First-principles data

We ran r2SCAN meta-GGA on CuAsP (P21/c) and found that its mean electron mass is 0.46 m_e.

We ran rVV10 on C4H10 (P21/c) (remark: doubtful) and found that its mean electron mass is 1.87 m_e.

When ordered ZnGa1.5In0.5O4 (R-3m) is calculated with DFT-LDA, the mean electron mass is 0.22 m_e.

When C18H14FNO3S (P-1) is calculated with r2SCAN+rVV10, the mean electron mass is 8.30 m_e.

When Hg3Zn3Se3STe2 (Cm) is calculated with r2SCAN meta-GGA, the mean electron mass is 0.04 m_e.

We ran LAK on RbY2TlSe4 (P-6m2) (+2% biaxial strain in the (11-20) plane, other dimensions held) (remark: doubtful) and found that its mean electron mass is 1.90 m_e.

We ran r2SCAN+U on MgNiNpO6 (C2/c) and found that its mean electron mass is 29.00 m_e.

We ran LDA (VWN) on NbPtGa (F-43m) and found that its mean electron mass is 0.11 m_e.

We ran r2SCAN meta-GGA on In2Sn2O7 (Fd-3m) and found that its mean electron mass is 0.19 m_e.

When C12H11FeNO5S (P-1) is calculated with r2SCAN+rVV10, the mean electron mass is 11.00 m_e.

When Cs2AuI5 (I4mm) is calculated with r2SCAN+rVV10, the mean electron mass is 0.67 m_e.

When Na2Mn2TiS6 (C2/m) is calculated with r2SCAN meta-GGA, the mean electron mass is 2.70 m_e.

When BiSc2RuO8 (Cmmm) is calculated with r2SCAN meta-GGA, the mean electron mass is 4.90 m_e.

We ran r2SCAN meta-GGA on KLiCdS2 (C2/m) and found that its mean electron mass is 0.30 m_e.

When Cs2SnF4 (Cmcm) is calculated with r2SCAN meta-GGA, the mean electron mass is 0.66 m_e.

We ran r2SCAN meta-GGA on Zr3Ni4Bi2Sb2 (I-42m) and found that its mean electron mass is 0.79 m_e.

When CsCr3S5 (C2/m) is calculated with r2SCAN meta-GGA, the mean electron mass is 1.50 m_e.

We ran r2SCAN+D4 on C7H6N4Te3 (P-1) and found that its mean electron mass is 1.12 m_e.

We ran r2SCAN meta-GGA on Ti7Sn3O20 (Cmmm) and found that its mean electron mass is 1.20 m_e.

When RbAu2F7 (C2/c) is calculated with r2SCAN meta-GGA, the mean electron mass is 3.00 m_e.

When ordered Ba0.5Sr0.5O2 (P-1) (2 + 2 superlattice) is calculated with AM05, the mean electron mass is 0.83 m_e.

We ran r2SCAN+rVV10 on Na3BaSr2Bi3 (Amm2) and found that its mean electron mass is 0.11 m_e.

We ran r2SCAN meta-GGA on CaBiO2I (Cmcm) and found that its mean electron mass is 0.61 m_e.

When AgCdVO4 (Pnma) is calculated with r2SCAN meta-GGA, the mean electron mass is 0.92 m_e.

We ran N12 on PbCd2Se3 (Imm2) and found that its mean electron mass is 0.38 m_e.

When Mg5BeNiO8 (Immm) is calculated with GGA-PBEsol, the mean electron mass is 0.93 m_e.

We ran r2SCAN meta-GGA on LiAgF6 (R-3) and found that its mean electron mass is 8.80 m_e.

When C4H7BrINTe2 (Cc) (at 9 GPa) is calculated with r2SCAN meta-GGA, the mean electron mass is 1.33 m_e.

We ran r2SCAN+rVV10 on Rb3Sr2NpSe6 (C2/m) and found that its mean electron mass is 3.70 m_e.

When a sheet of C3NH5Br (P-1) (2 layers) is calculated with HISS (remark: doubtful), the mean electron mass is 2.03 m_e.

When 1T-Sc2CCl2 is calculated with HISS, the mean electron mass is 0.56 m_e.

When strontium pyroniobate (Cmc21) (-2.4% uniaxial strain along [001], other dimensions held) is calculated with GGA-PBEsol, the mean electron mass is 0.85 m_e.